Simulation summary

At the r2SCAN level, Fe0.72B0.2Co0.08 metallic glass (remark: a learned potential made the glass) shows a harmonic phonon specific heat at 100 K of 0.232 J/(g K), a harmonic phonon specific heat at 150 K of 0.332 J/(g K), a harmonic phonon specific heat at 200 K of 0.392 J/(g K), a harmonic phonon specific heat at 250 K of 0.430 J/(g K), a harmonic phonon specific heat at room temperature of 0.455 J/(g K) and a harmonic phonon specific heat at 400 K of 0.484 J/(g K).
According to r2SCAN+rVV10, a-Te0.81In0.19 (remark: a learned potential made the glass) has a harmonic phonon specific heat at 500 K of 0.198 J/(g K) and a harmonic phonon specific heat at 600 K of 0.198 J/(g K).
At the r2SCAN+rVV10 level, amorphous antimony-tellurium (20 at.% Sb and 80 at.% Te) (remark: a learned potential made the glass) shows a harmonic phonon specific heat at 100 K of 0.169 J/(g K), a harmonic phonon specific heat at 150 K of 0.184 J/(g K), a harmonic phonon specific heat at 200 K of 0.189 J/(g K), a harmonic phonon specific heat at 250 K of 0.192 J/(g K), a harmonic phonon specific heat at room temperature of 0.193 J/(g K) and a harmonic phonon specific heat at 400 K of 0.195 J/(g K).
According to r2SCAN, Cu0.44Zr0.44Al0.08Co0.02Hf0.02 metallic glass (remark: a learned potential made the glass) has a harmonic phonon specific heat at 100 K of 0.222 J/(g K), a harmonic phonon specific heat at 150 K of 0.273 J/(g K), a harmonic phonon specific heat at 200 K of 0.296 J/(g K), a harmonic phonon specific heat at 250 K of 0.308 J/(g K), a harmonic phonon specific heat at room temperature of 0.315 J/(g K) and a harmonic phonon specific heat at 400 K of 0.323 J/(g K).
According to r2SCAN+rVV10, amorphous In55Si25Al13Zn7 oxide (remark: a learned potential made the glass) has a harmonic phonon specific heat at 500 K of 0.539 J/(g K) and a harmonic phonon specific heat at 600 K of 0.561 J/(g K).
According to r2SCAN+rVV10, a-Te0.79Ge0.11Sb0.1 (remark: a learned potential made the glass) has a harmonic phonon specific heat at 500 K of 0.204 J/(g K) and a harmonic phonon specific heat at 600 K of 0.205 J/(g K).
At the r2SCAN+rVV10 level, a-Hf0.79La0.21Ox (remark: a learned potential made the glass) shows a harmonic phonon specific heat at 500 K of 0.325 J/(g K) and a harmonic phonon specific heat at 600 K of 0.335 J/(g K).
At the r2SCAN+rVV10 level, amorphous indium zinc oxide (Zn/(In+Zn) = 0.16) (remark: a learned potential made the glass) shows a harmonic phonon specific heat at 100 K of 0.173 J/(g K), a harmonic phonon specific heat at 150 K of 0.248 J/(g K), a harmonic phonon specific heat at 200 K of 0.304 J/(g K), a harmonic phonon specific heat at 250 K of 0.345 J/(g K), a harmonic phonon specific heat at room temperature of 0.373 J/(g K) and a harmonic phonon specific heat at 400 K of 0.407 J/(g K).
According to r2SCAN+rVV10, amorphous As7S73Te20 (remark: a learned potential made the glass) has a harmonic phonon specific heat at 500 K of 0.443 J/(g K) and a harmonic phonon specific heat at 600 K of 0.448 J/(g K).
At the r2SCAN+rVV10 level, amorphous Si78B22 oxynitride with 43% N (remark: a learned potential made the glass) shows a harmonic phonon specific heat at 500 K of 1.01 J/(g K) and a harmonic phonon specific heat at 600 K of 1.09 J/(g K).
At the r2SCAN level, amorphous W68Ta21Si11 (remark: a learned potential made the glass) shows a harmonic phonon specific heat at 100 K of 0.102 J/(g K), a harmonic phonon specific heat at 150 K of 0.123 J/(g K), a harmonic phonon specific heat at 200 K of 0.133 J/(g K), a harmonic phonon specific heat at 250 K of 0.138 J/(g K), a harmonic phonon specific heat at room temperature of 0.142 J/(g K) and a harmonic phonon specific heat at 400 K of 0.145 J/(g K).
According to r2SCAN+rVV10, a-Te0.45Se0.35Si0.15Ge0.05 (remark: a learned potential made the glass; the alloy has partly unmixed) has a harmonic phonon specific heat at 100 K of 0.188 J/(g K), a harmonic phonon specific heat at 150 K of 0.218 J/(g K), a harmonic phonon specific heat at 200 K of 0.235 J/(g K), a harmonic phonon specific heat at 250 K of 0.245 J/(g K), a harmonic phonon specific heat at room temperature of 0.251 J/(g K) and a harmonic phonon specific heat at 400 K of 0.258 J/(g K).